DFT results

CdSnS3 [#62] was studied in PBEsol, where its cell volume equals 426.9 Å³, its number of atoms in the cell equals 20 and its volume per atom equals 21.35 Å³. Within PET-OMat-S (machine-learned potential), TaRhRu [#194] is found to have a volume of the conventional unit cell (Z = 2) of 92.20 Å³ and a volume per atom of 15.37 Å³. Within HSE06, PdAgZnAl [#216] is found to have a volume of the conventional unit cell (Z = 4) of 240.8 Å³ and a volume per atom of 15.05 Å³. ordered Cu2CdSiTe3.5Se0.5 [#1] was studied in PET-MAD-S 1.6 (machine-learned potential), where its conventional cell volume equals 442.3 Å³ and its number of atoms in the cell equals 16. SrMgMo6S8 [P1] was studied in r2SCAN+rVV10, where its unit cell volume (Z = 1) equals 302.2 Å³ and its volume per atom equals 18.89 Å³. YSc2In2N5 [#107] was studied in PBEsol, where its volume of the unit cell (Z = 2) equals 248.9 Å³. Within SevenNet-0 (machine-learned potential), KLa2MnO5 [#71] is found to have a cell volume V of 281.9 Å³ and a number of atoms in the cell of 18. Se [#221] was studied in PBE+D3(BJ), where its unit-cell volume equals 21.69 Å³ and its number of atoms in the cell equals 1. Ta4Ru2N3 [#12] was studied in MACE-MPA-0 (machine-learned potential), where its unit cell volume (18 atoms) equals 228.6 Å³ and its volume per atom equals 12.70 Å³. Within r2SCAN+rVV10, WReS3Se [P3m1] is found to have a unit cell volume of 110.6 Å³, a number of atoms in the cell of 6 and a volume per atom of 18.44 Å³. Within PBEsol, InBNP [#160] is found to have a volume of the unit cell (hexagonal axes, 12 atoms) of 164.9 Å³. SnSi7 [#146] was studied in r²SCAN, where its unit cell volume (hexagonal axes) equals 473.1 Å³ and its number of formula units Z equals 3. Ag3Co4Si4 [I-43m] was studied in PBEsol, where its cell volume equals 313.4 Å³ and its number of atoms in the cell equals 22. ordered SrZr0.2Ti0.8O3 [#65] was studied in r²SCAN, where its conventional cell volume (50 atoms) equals 620.0 Å³. UOSeBr [#160] was studied in r2SCAN+rVV10, where its volume of the conventional unit cell (hexagonal axes) equals 267.2 Å³, its number of formula units Z equals 3 and its volume per atom equals 22.27 Å³. Within r2SCAN+rVV10, Ba2S3 [#8] is found to have a unit cell volume (Z = 2) of 308.5 Å³. Within r2SCAN+D3(BJ), IrSF [#156] is found to have a unit cell volume of 45.96 Å³ and a number of atoms in the cell of 3. Pb2SnTiO6 [#6] was studied in PBEsol+U, where its volume of the unit cell (10 atoms) equals 131.6 Å³. Within r2SCAN+U, Ba4AgMo5O20 [#2] is found to have a cell volume V of 973.8 Å³, a number of atoms in the cell of 60 and a volume per atom of 16.23 Å³. CuRuCoNi [#216] was studied in PBE+rVV10L, where its cell volume V (Z = 4) equals 194.2 Å³. PbLa2SnO6 [R3] was studied in MACE-MPA-0 (machine-learned potential), where its unit cell volume (hexagonal axes) equals 501.2 Å³ and its number of formula units Z equals 3. AgAlO2 [P63/mmc] was studied in r²SCAN, where its cell volume (8 atoms) equals 88.08 Å³. Within PBE, Mo3RuPt2Si3 [#156] is found to have a cell volume of 151.7 Å³, a number of atoms in the cell of 9 and a volume per atom of 16.86 Å³. Within r2SCAN+rVV10, CIPS (CuInP2S6) [#9] is found to have a unit cell volume of 842.0 Å³ and a number of atoms in the cell of 40.